Calculated properties

Within r2SCAN with spin-orbit coupling, ΔSCF scaled to measurement, Mg<sub>5</sub>SeS<sub>4</sub> (R-3m, no. 166) (ion: Sb3+) is found to have an E<sub>abs</sub>(Sb³⁺, A band) of 2.93 eV and a Sb(III) photoluminescence (PL) energy of 2.26 eV.